{"compound": "ordered Cd0.5Hg0.5Se0.75Te0.25", "space_group": "P3m1", "method": "HSE06", "remark": "doubtful: the gap is so narrow that the bands may be inverted", "hole mass (harmonic mean over directions) [m_e]": 0.122}